Simulation summary

Compound; Symmetry; Theory; Largest longitudinal piezoelectric stress constant [C/m2]; Maximum longitudinal piezoelectric coefficient d_33* [pC/N]; Largest shear piezoelectric strain coefficient [pC/N]; Absolute hydrostatic piezoelectric constant d_h [pC/N]; max. longitudinal piezo voltage constant g [mV m/N]; max. coupling kt² [%]
Te₂Se; R3m; r2SCAN+rVV10 and r2SCAN; 0.95; 27.2; 53.5; 13.2; 119; 5.2
hafnium pentatelluride (HfTe₅); Cm; r2SCAN+rVV10 and r2SCAN; 2.08; 41.6; 90.8; 18.3; 92.5; 4.8
2H-molybdenum sulfide selenide; P6₃mc; r2SCAN+rVV10 and r2SCAN; 0.27; 5.4; 3.9; 5.1; 92.3; 2.4
yttrium heptatantalate (YTa₇O₁₉); P6̄c2; r2SCAN meta-GGA; 0.08; 1.7; 3.3; 0.0; 6.1; 0.0